Calculated properties

Calculations on triclinic AlTeF (space group P-1) with HSE06+D3(BJ) yield a unit-cell volume of 128.7 Å³ and a number of atoms in the cell of 6.
Calculations on orthorhombic LaOSe (space group Cmce) with r2SCAN+rVV10 yield a unit-cell volume of 497.8 Å³, a number of formula units Z of 8 and a volume per atom of 20.74 Å³.
Calculations on cubic Pb2MnWO6 (space group Fm-3m) with PBEsol yield a unit-cell volume (40 atoms) of 509.6 Å³.
With PBE, we obtain for monoclinic Ga3AsP2 (space group Cc) a unit-cell volume of 521.6 Å³ and a number of formula units Z of 4.
Calculations on monoclinic VPdAu (space group C2/c) with r2SCAN yield a unit-cell volume of 185.2 Å³ and a number of formula units Z of 4.
Calculations on Mg4Ti3TaN8 (space group R-3m) with r2SCAN yield a unit-cell volume (hexagonal axes) of 477.1 Å³, a number of formula units Z of 3 and a volume per atom of 9.940 Å³.
With r2SCAN+rVV10, we obtain for monoclinic Mg2WSe5 (space group P2) a unit-cell volume of 838.4 Å³ and a number of formula units Z of 4.
Calculations on hexagonal YBiIn2O6 (space group P-6m2) with PBEsol yield a unit-cell volume (Z = 2) of 291.9 Å³.
With rVV10, we obtain for triclinic C4H6N4O3S2 (space group P-1) a unit-cell volume (38 atoms) of 402.0 Å³.
With r2SCAN+U, we obtain for orthorhombic NiAl2O4 (space group Pnma) a unit-cell volume (28 atoms) of 264.6 Å³ and a volume per atom of 9.450 Å³.
With PBE, we obtain for TaMnRuAl (space group F-43m) a unit-cell volume (Z = 4) of 227.6 Å³.
With r2SCAN+U, we obtain for rhombohedral LiLa2FeO6 (space group R-3) a unit-cell volume (hexagonal axes, Z = 3) of 338.4 Å³ and a volume per atom of 11.28 Å³.
With AM05, we obtain for SrHF (space group F-43m) a unit-cell volume (Z = 4) of 194.8 Å³.
With r2SCAN+rVV10, we obtain for triclinic C30H22F10N2O4 (space group P-1) a unit-cell volume of 659.6 Å³ and a number of formula units Z of 1.
Calculations on trigonal Bi20Se3 (space group P-3m1) with r2SCAN+D4 yield a unit-cell volume (23 atoms) of 804.8 Å³ and a volume per atom of 34.99 Å³.
With PBEsol, we obtain for SnZr2GeO8 (space group Pmm2) a unit-cell volume of 131.3 Å³, a number of formula units Z of 1 and a volume per atom of 10.94 Å³.
Calculations on Pd2InPb3 (space group Fmm2) with LDA yield a unit-cell volume (Z = 4) of 516.3 Å³ and a volume per atom of 21.51 Å³.
With PBE0, we obtain for rhombohedral RaHfF6 (space group R-3) a unit-cell volume (hexagonal axes) of 392.4 Å³ and a number of formula units Z of 3.
Calculations on rhombohedral LaScTiRuO6 (space group R3) with PBEsol yield a unit-cell volume (hexagonal axes, Z = 3) of 358.8 Å³.
Calculations on trigonal Pt2In3 (space group P-3m1) with r2SCAN yield a unit-cell volume (10 atoms) of 201.9 Å³.
With HSE06, we obtain for triclinic BaGa2SiS6 (space group P1) a unit-cell volume of 234.7 Å³ and a number of formula units Z of 1.
With PBE+U, we obtain for monoclinic Li3VF6 (space group P21/c) a unit-cell volume (Z = 2) of 211.2 Å³.
Calculations on Mn3Mo (space group Immm) with r2SCAN (remark: doubtful) yield a unit-cell volume of 115.2 Å³ and a number of formula units Z of 2.
Calculations on rhombohedral ordered Hf0.25Zr0.75Al2 (space group R3m) with r2SCAN yield a unit-cell volume (hexagonal axes, 36 atoms) of 628.9 Å³.